Computed values

Task: estimate the TM result for TaFeF₆ (Fm3̄m, cubic) (+2% uniaxial strain along [001], other dimensions held).
Answer: net magnetic moment μ 0.38 Bohr magnetons per atom

Q: What does r2SCAN+U give for ZnFeAs2O7 (P21/c)?
A: The net magnetic moment μ is 0.00 Bohr magnetons per atom.

Q: What does HSE12 give for Mn5Ga6 (Immm)?
A: The net magnetic moment μ is 1.70 Bohr magnetons per atom.

Task: estimate the r2SCAN result for Ag₃Li (I4/mmm, tetragonal).
Answer: net magnetic moment μ 0.00 Bohr magnetons per atom